{"formula": "cubic niobium(II) oxide (NbO)", "sg": "Pm-3m", "xc": "DFT-r2SCAN", "unit cell volume [Å³]": 75.00, "number of atoms in the cell": 6, "volume per atom [Å³]": 12.50}
{"formula": "monoclinic Cs₂F₇Pa", "sg": "C2/c", "xc": "PET-MAD-S 1.6 (machine-learned potential)", "unit cell volume (Z = 4) [Å³]": 743.0}
{"formula": "LaNi2In", "sg": "R-3m", "xc": "optB88-vdW", "unit cell volume (hexagonal axes) [Å³]": 241.7, "number of formula units Z": 3}
{"formula": "tetragonal CdNd₂Ni₂", "sg": "P4/mbm", "xc": "DFT-PBE", "unit cell volume (10 atoms) [Å³]": 216.3}
{"formula": "rock-salt AgF", "sg": "Fm-3m", "xc": "AM05", "unit cell volume [Å³]": 119.4, "number of atoms in the cell": 8}
{"formula": "monoclinic Ge₅Si₃", "sg": "Cm", "xc": "DFT (LDA)", "unit cell volume [Å³]": 334.0, "number of atoms in the cell": 16}
{"formula": "monoclinic hafnium dioxide", "xc": "DFT-r2SCAN", "unit cell volume [Å³]": 138.5, "number of atoms in the cell": 12}
{"formula": "cubic MgO₂ZnZr₆", "sg": "Fm-3m", "xc": "DFT-HSE06", "unit cell volume [Å³]": 704.6, "number of formula units Z": 4}
{"formula": "orthorhombic lithium tellurate (Li₂TeO₄)", "sg": "Imma", "xc": "r²SCAN+rVV10", "unit cell volume (28 atoms) [Å³]": 299.0}
{"formula": "cubic GeNaP", "sg": "P2₁3", "xc": "DFT-r2SCAN", "unit cell volume (12 atoms) [Å³]": 257.8, "volume per atom [Å³]": 21.48}
{"formula": "monoclinic Co₃CuO₄", "sg": "P2₁/m", "xc": "r²SCAN+U", "unit cell volume (16 atoms) [Å³]": 156.8, "volume per atom [Å³]": 9.800}
{"formula": "B2 MgSc", "sg": "Pm-3m", "xc": "PET-MAD-S 1.6 (machine-learned potential)", "unit cell volume (Z = 1) [Å³]": 46.71}
{"formula": "monoclinic O₉Pb₃SnTi₂", "sg": "Pm", "xc": "DFT-r2SCAN", "unit cell volume (Z = 1) [Å³]": 195.9}
{"formula": "CdS", "sg": "P3121", "xc": "DFT-PBEsol", "unit cell volume [Å³]": 131.1, "number of formula units Z": 3, "volume per atom [Å³]": 21.86}
{"formula": "tetragonal C₂La₃Sn", "sg": "I4/mmm", "xc": "SOGGA11", "unit cell volume (12 atoms) [Å³]": 291.5}
{"formula": "monoclinic Co₆HfSi₆Zr₂", "sg": "C2/m", "xc": "PET-OMat-S (machine-learned potential)", "unit cell volume [Å³]": 404.7, "number of atoms in the cell": 30}
{"formula": "rhombohedral Mg₂SeTe", "sg": "R3m", "xc": "MACE-MPA-0 (machine-learned potential)", "unit cell volume (hexagonal axes) [Å³]": 367.2, "number of formula units Z": 3, "volume per atom [Å³]": 30.60}
{"formula": "orthorhombic BrCl₃K₂O₂Os", "sg": "Fmm2", "xc": "DFT-PBEsol", "unit cell volume [Å³]": 869.9, "number of atoms in the cell": 36}
{"formula": "triclinic FO₅TaU", "sg": "P-1", "xc": "DFT-r2SCAN", "unit cell volume [Å³]": 484.5, "number of atoms in the cell": 32}
{"formula": "monoclinic Mo₂N₃V₄", "sg": "C2", "xc": "DFT-r2SCAN", "unit cell volume (Z = 2) [Å³]": 197.7, "volume per atom [Å³]": 10.98}
{"formula": "orthorhombic BeCdSe₂", "sg": "Pmc2₁", "xc": "DFT-HSE06", "unit cell volume [Å³]": 178.8, "number of atoms in the cell": 8}
{"formula": "CuH2N", "sg": "P-421m", "xc": "r²SCAN+D3(BJ)", "unit cell volume (8 atoms) [Å³]": 59.53}
{"formula": "MgYPdCu", "sg": "F-43m", "xc": "PET-OMAD-S (machine-learned potential)", "unit cell volume [Å³]": 290.7, "number of formula units Z": 4}
{"formula": "rhombohedral B₂MgO₆Ti", "sg": "R-3", "xc": "DFT (LDA)", "unit cell volume (hexagonal axes) [Å³]": 264.0, "number of formula units Z": 3, "volume per atom [Å³]": 8.801}